[r2SCAN] Ba2 O5 Rb1 Ta1 [#71]: cell volume = 320.2 Å³, number of atoms in the cell = 18
[r²SCAN+U] B4 Ni3 O10 Zn1 [#1]: unit-cell volume (18 atoms) = 169.6 Å³
[PBEsol] Mg5SSeTe3 [R3m]: unit cell volume (hexagonal axes, 30 atoms) = 885.1 Å³, volume per atom = 29.50 Å³
[r²SCAN+rVV10] ordered K0.5Na0.5SbSeS [#1]: volume of the unit cell (8 atoms) = 229.3 Å³
[HSE06] ordered Ba0.5Ca0.5AgAs [#164]: unit cell volume (6 atoms) = 150.1 Å³
[PBEsol] beta-Si3N4 [#176]: volume of the conventional unit cell (Z = 2) = 147.9 Å³
[r²SCAN+U] Cu1 Li1 Nd3 O28 S4 Sn1 Te4 [#1]: unit cell volume (Z = 1) = 577.5 Å³, volume per atom = 13.75 Å³
[PET-OMat-S (machine-learned potential)] Ga1 Na1 S2 [#122]: cell volume (16 atoms) = 379.0 Å³